Calculated properties

r²SCAN+rVV10 run on NpSCl [#59] finished: conduction-band effective mass along a = 2.8 mₑ, electron mass parallel to the b-axis = 28 mₑ, electron effective mass along the c axis = 45 mₑ
DFT-HSE06 run on NH4SnBr3 [R3] finished: calculated band gap = 2.10 eV
DFT-r2SCAN run on gadolinium digermanate [#227], at 600 K finished: frequency ω at which the normalized cumulative κ_L reaches 50% = 64 cm^-1, frequency ω at which the normalized cumulative κ_L reaches 90% = 253 cm^-1
r²SCAN+rVV10 run on Pm-3m CoGa(111) on P63mc CdS(10-10) finished: shortest interatomic distance across the interface = 2.14 Å, dipole potential step across the interface = -0.47 eV
DFT-HSE06 run on Bi3PdO7 [#20] finished: calculated band gap = 0.00 eV
DD-RSH-CAM run on Cd4SeS3 [#31], Li at the Cd position (Li_Cd), site 2a at 0 0.16 0 (remark: further charges may be stable) finished: (1+/1-) CTL above the VBM = 0.60 eV, (1+/1-) CTL below the CBM = 2.02 eV
DFT-r2SCAN run on V3Ru3Ir2 [#47] finished: maximum ρλ over the transport axes = 10.3 ×10⁻¹⁶ Ω m²
DFT-r2SCAN run on Sn8Ge7Si [#156], neutral Si-on-Ge antisite defect (Si_Ge) (site 6 of 7), 48-atom cell, from the pure elements finished: E_form = 0.23 eV
DFT-r2SCAN run on La2Mg4RuIr [#38] (remark: metallic, and in good metals electrons carry most of the heat) finished: Pugh's ratio B/G = 2.59, compressional wave velocity = 3.75 km s⁻¹, S-wave velocity V_S = 1.89 km s⁻¹, mean acoustic wave velocity = 2.12 km s⁻¹, Debye characteristic temperature = 222 K, κ_ph,min = 0.52 W/(m·K)
DFT-r2SCAN run on MgNi3Sn2 [#191] finished: imaginary dielectric function ε_2 (interband only) at 0.5 eV = 40, imaginary dielectric function ε_2 (interband only) at 0.75 eV = 34, imaginary dielectric function ε_2 (interband only) at 1 eV = 35, imaginary dielectric function ε_2 (interband only) at 1.25 eV = 34, imaginary dielectric function ε_2 (interband only) at 1.5 eV = 19, imaginary dielectric function ε_2 (interband only) at 2 eV = 12
DFT-r2SCAN run on TiCuGa2 [#123] finished: average QTAIM atomic volume of Ti = 10.5 Å³, average QTAIM atomic volume of Cu = 14.3 Å³, average QTAIM atomic volume of Ga = 16.1 Å³
DFT-r2SCAN run on RhIr2Ga3 [#123] finished: free-carrier plasma energy without interband screening = 4.90 eV, minimum Drude plasma frequency over polarization directions = 4.67 eV, lowest plasmon energy = 19.84 eV, α_s (opaque sample) = 47 %, daylight transmittance of a 10 nm film = 28 %, spectral extent of optical hyperbolicity = 0.00 eV
DFT-r2SCAN run on Ni7Pt5 [C2/m] finished: average partial charge on nickel by Bader partitioning = 0.32 e, average partial charge on platinum by Bader partitioning = -0.45 e
DFT-r2SCAN run on Ba2Sb2O5 [Pnma] finished: energy above hull (E_hull) = 0.0 meV/atom, cohesive energy (E_coh) = 4.87 eV per atom, calculated density = 5.28 g cm⁻³, ΔH_f (incl. SOC) = -2.270 eV per atom
r²SCAN+rVV10 run on FeTa2S4 [#164] finished: size of the spin moment per iron atom with spin-orbit interaction included = 3.07 μB
r²SCAN+rVV10 run on (001) PbYb2S4 surface [#62], top layer S, then S and Pb finished: local magnetic moment of the topmost Yb atoms = 0.46 μB